Pt2BiN3 (P21, No. 4)
functional: r2SCAN
cell volume (12 atoms): 185.8 Å³
volume per atom: 15.48 Å³

Pd7Al (Fm-3m, No. 225)
functional: GFN1-xTB (tight binding)
cell volume: 493.0 Å³
number of formula units Z: 4

Hf2PtSi2 (Immm, No. 71)
functional: SevenNet-0 (machine-learned potential)
cell volume: 167.5 Å³
number of atoms in the cell: 10

ZrTa2N3 (I4/mmm, No. 139)
functional: MACE-MPA-0 (machine-learned potential)
cell volume: 137.9 Å³
number of atoms in the cell: 12

Y2Si3N4O3 (P-421m, No. 113)
functional: MACE-MPA-0 (machine-learned potential)
cell volume (24 atoms): 287.9 Å³

PbBi4Se (P3m1, No. 156)
functional: r²SCAN+rVV10
cell volume (6 atoms): 202.7 Å³
volume per atom: 33.78 Å³

La3Lu2Ge3 (P63/mcm, No. 193)
functional: r2SCAN
cell volume (Z = 2): 437.0 Å³
volume per atom: 27.31 Å³

LiZnGa3P4 (P-43m, No. 215)
functional: r²SCANh
cell volume: 167.8 Å³
number of formula units Z: 1

MnVO3 (Cc, No. 9)
functional: r²SCAN+U
cell volume: 207.6 Å³
number of atoms in the cell: 20

CsNaSiF6 (P312)
functional: r2SCAN
cell volume (9 atoms): 161.6 Å³

NbTeF2 (P4/mmm, No. 123)
functional: r²SCAN+rVV10
cell volume: 142.6 Å³
number of formula units Z: 2

Y2Ru3RhSi4 (P-4m2, No. 115)
functional: r2SCAN
cell volume (10 atoms): 164.7 Å³

zinc-blende SnC (F-43m)
functional: SCAN
cell volume (8 atoms): 128.1 Å³
volume per atom: 16.01 Å³

Fr2NaEuCl6 (Fm-3m, No. 225)
functional: r²SCAN+rVV10
cell volume (Z = 4): 1252 Å³

SrCaYRuO6 (Pc, No. 7)
functional: r2SCAN
cell volume (20 atoms): 264.4 Å³
volume per atom: 13.22 Å³

Tl2CeAg2Te4 (C2/m)
functional: r²SCAN+rVV10
cell volume (18 atoms): 544.7 Å³

CsCuCdS2 (Cmme)
functional: HSE06
cell volume (20 atoms): 561.2 Å³
volume per atom: 28.06 Å³

Pd2Si (P63/mmc, No. 194)
functional: r2SCAN
cell volume (Z = 2): 84.91 Å³
volume per atom: 14.15 Å³

tetragonal U3Si
functional: vdW-DF-cx
cell volume (Z = 4): 299.2 Å³
volume per atom: 18.70 Å³

MgZnS2 (P-4m2, No. 115)
functional: r²SCAN+rVV10
cell volume: 83.60 Å³
number of atoms in the cell: 4
volume per atom: 20.90 Å³

HfTaC2 (P4/mmm, No. 123)
functional: PBEsol
cell volume: 45.94 Å³
number of formula units Z: 1
volume per atom: 11.49 Å³

Y15CuTi15MoO56 (C2, No. 5)
functional: r2SCAN
cell volume: 2061 Å³
number of formula units Z: 2

WAg8Ge7Si8P24 (Cm, No. 8)
functional: r²SCANh
cell volume (Z = 2): 1922 Å³

GaTaO4 (P-421m, No. 113)
functional: PBEsol
cell volume: 130.2 Å³
number of atoms in the cell: 12
volume per atom: 10.85 Å³